DFT results

hexagonal Cs3Mo2O6F3 (P6_3/mmc)
functional: r2SCAN
rms displacement along one axis at 298 K (Cs): 0.147 Å
rms displacement along one axis at 298 K (Mo): 0.116 Å
rms displacement along one axis at 298 K (O): 0.149 Å
rms displacement along one axis at 298 K (F): 0.135 Å

trigonal Ag2GaAlO4 (P-3m1)
functional: r2SCAN
rms displacement along one axis at 298 K (Ag): 0.082 Å
rms displacement along one axis at 298 K (Ga): 0.064 Å
rms displacement along one axis at 298 K (Al): 0.064 Å
rms displacement along one axis at 298 K (O): 0.070 Å

BaSrF4 (P4/mmm)
functional: r2SCAN
rms displacement along one axis at 298 K (Ba): 0.087 Å
rms displacement along one axis at 298 K (Sr): 0.088 Å
rms displacement along one axis at 298 K (F): 0.108 Å

cubic U4Re7Si6 (Im-3m)
functional: r2SCAN
rms displacement along one axis at 298 K (U): 0.058 Å
rms displacement along one axis at 298 K (Re): 0.052 Å
rms displacement along one axis at 298 K (Si): 0.063 Å

BaRhF5 (P212121)
functional: r2SCAN
rms displacement along one axis at 298 K (Ba): 0.100 Å
rms displacement along one axis at 298 K (Rh): 0.082 Å
rms displacement along one axis at 298 K (F): 0.117 Å

LiGaS2 (Pna21)
functional: r2SCAN
rms displacement along one axis at 298 K (Li): 0.139 Å
rms displacement along one axis at 298 K (Ga): 0.098 Å
rms displacement along one axis at 298 K (S): 0.104 Å

Cu2(PO4)(OH) (P21/c)
functional: r2SCAN
rms displacement along one axis at 298 K (Cu): 0.103 Å
rms displacement along one axis at 298 K (H): 0.164 Å
rms displacement along one axis at 298 K (P): 0.077 Å
rms displacement along one axis at 298 K (O): 0.105 Å

AgCu3F7 (P-1)
functional: r2SCAN
rms displacement along one axis at 298 K (Ag): 0.137 Å
rms displacement along one axis at 298 K (Cu): 0.117 Å
rms displacement along one axis at 298 K (F): 0.128 Å